According to r²SCAN, ThCu2P2 in P-3m1 has a unit cell volume of 90.30 Å³ and a number of atoms in the cell of 5.
At the GGA-PBEsol level, hexagonal FeCrGe in P63/mmc, No. 194 shows a volume of the unit cell of 74.27 Å³ and a number of atoms in the cell of 6.
At the GGA-PBEsol level, orthorhombic Cd3MgS4 in Cmmm, No. 65 shows a unit cell volume of 307.8 Å³ and a number of formula units Z of 2.
According to GGA-PBEsol, orthorhombic ordered Na0.5Li0.5InSe2 in C2221, No. 20 has a unit cell volume of 936.7 Å³ and a number of atoms in the cell of 32.
At the BKS (force field) level, cubic SiO2 in P213, No. 198 shows a cell volume (24 atoms) of 337.4 Å³ and a volume per atom of 14.06 Å³.
At the r²SCAN level, orthorhombic KBe16Sb5O28 in Cmm2, No. 35 shows a cell volume (Z = 2) of 916.0 Å³.
At the r2SCAN+D3(BJ) level, TaCl2I2 in Immm shows a volume of the conventional unit cell (Z = 4) of 606.4 Å³.
At the r²SCAN level, orthorhombic ordered PtHg0.2Zn0.8 in Cmcm, No. 63 shows a unit cell volume of 599.6 Å³ and a number of atoms in the cell of 40.
According to r²SCAN, hexagonal Y2CTe in P63/mmc, No. 194 has a volume of the unit cell of 179.8 Å³ and a number of atoms in the cell of 8.
According to GFN1-xTB (tight binding), rhombohedral PtCo2Ni2Si10 in R3m, No. 160 (remark: doubtful: it relaxed to a cell whose proportions differ from the given one's by over 8%) has a volume of the unit cell (hexagonal axes) of 701.5 Å³, a number of formula units Z of 3 and a volume per atom of 15.59 Å³.
At the r²SCAN level, hexagonal Zr36VGe17N18 in P-6m2, No. 187 shows a cell volume V (Z = 1) of 1143 Å³ and a volume per atom of 15.88 Å³.
At the r²SCAN level, orthorhombic La3Ir2Zn3 in Cmcm, No. 63 shows a conventional cell volume (Z = 4) of 726.4 Å³ and a volume per atom of 22.70 Å³.
At the rev-vdW-DF2 level, orthorhombic HfZnAl2 in Cmmm, No. 65 shows a cell volume V (8 atoms) of 131.8 Å³.
At the r²SCAN level, tetragonal LaZn2Ga2 in I4/mmm, No. 139 shows a volume of the conventional unit cell of 195.2 Å³ and a number of formula units Z of 2.
At the GGA-PBEsol level, tetragonal La2FeAlO6 in P4/mmm, No. 123 shows a conventional cell volume (Z = 1) of 108.4 Å³.
At the GGA-PBEsol level, rhombohedral Sc5Se4 in R-3m, No. 166 shows a unit cell volume (hexagonal axes, Z = 3) of 557.3 Å³.
According to r²SCAN, Ti2V3N5 in P-6m2 (remark: doubtful) has a volume of the unit cell (10 atoms) of 90.20 Å³.
At the r²SCAN level, WC-type MoN shows a unit cell volume of 20.15 Å³ and a number of atoms in the cell of 2.
According to rev-vdW-DF2, hexagonal WMoAs2I2 in P-6m2, No. 187 has a unit-cell volume of 130.2 Å³ and a number of formula units Z of 1.
At the GGA-PBEsol level, Sc2HfO5 in Cmc21 shows a cell volume (Z = 4) of 423.5 Å³ and a volume per atom of 13.23 Å³.
According to r²SCAN, Ti6RuRh in Pm-3 has a cell volume V (Z = 1) of 125.8 Å³ and a volume per atom of 15.72 Å³.
According to HSE06, tetragonal RbLiSO4 in I-4, No. 82 has a unit-cell volume (14 atoms) of 237.9 Å³.
According to r²SCAN, cubic Co3Si in Pm-3m, No. 221 has a volume of the conventional unit cell of 43.51 Å³ and a number of formula units Z of 1.
At the GGA-PBEsol level, Mn3Ge in Fm-3m (remark: doubtful) shows a unit cell volume of 182.2 Å³, a number of atoms in the cell of 16 and a volume per atom of 11.39 Å³.
According to r²SCAN, LiP3H2 in Cc has a cell volume V (Z = 8) of 816.0 Å³.
At the GGA-PBEsol level, Ir4SbAs3S4 in R3 shows a unit cell volume (hexagonal axes, Z = 3) of 597.8 Å³.
According to r²SCAN, monoclinic BaAgAuF6 in C2, No. 5 has a unit cell volume of 310.9 Å³ and a number of atoms in the cell of 18.
According to MACE-MPA-0 (machine-learned potential), SrIn2O4 in Fd-3m has a unit cell volume of 882.7 Å³, a number of atoms in the cell of 56 and a volume per atom of 15.76 Å³.
At the r²SCAN level, tetragonal Zr2Pd3Cd in P4/mmm, No. 123 shows a volume of the unit cell of 109.0 Å³ and a number of formula units Z of 1.
At the r2SCAN+rVV10 level, rhombohedral Y2SeBr2 in R-3m, No. 166 shows a volume of the unit cell (hexagonal axes, Z = 3) of 411.9 Å³.
According to PET-OMAD-S (machine-learned potential), tetragonal BTaO4 in I41/amd, No. 141 has a cell volume of 212.0 Å³ and a number of formula units Z of 4.
According to r²SCAN, tetragonal Hf5MnZn4 in P4/mmm, No. 123 has a unit cell volume (10 atoms) of 172.6 Å³.